With HSE06 hybrid DFT, we obtain for CdGaAlSSe3 [P1] (under biaxial strain of -1% in the (001) plane) a lowest optical phonon at the zone centre (negative if imaginary) of 66.77 cm⁻¹.
With r2SCAN shifted to the HSE06 gap, we obtain for SiO2 [P6522] a refractive index at long wavelengths of 1.38, an electronic permittivity of 1.92, a refractive index at 589 nm of 1.39, a birefringence at long wavelengths of 0.000, a birefringence at 589 nm of 0.000 and a Abbe number of 87. In the lab, SiO2 (amorphous) shows an electronic permittivity of 2.13. In the lab, SiO2 (quartz, P3121) shows a size of the birefringence of 0.009 (amethyst quartz). In the lab, SiO2 (tridymite) shows a refractive index of 1.47 (average).